Calculated properties

## orthorhombic Sc2SbO (Pmmn)
r2SCAN results
states at the Fermi level: 0.40 per eV per atom

## rhombohedral lutetium magnesium chromium sulfide LuMg2Cr3S8 (R-3m)
HSE06 results
calculated least direct gap: 2.77 eV

## monoclinic Cu2CdGeTeSe3 (Cm), (20-1) surface, CdSe2 termination above Ge, from the bulk band edges
r2SCAN+rVV10 results
surface electron affinity: 5.15 eV

## cubic cobalt zinc carbide Co3ZnC (Pm-3m)
r2SCAN results
remark: not an altermagnet
spin polarisation of a current along its best direction: 0.00 %
largest altermagnetic splitting: 0.00 eV
mean altermagnetic splitting: 0.000 eV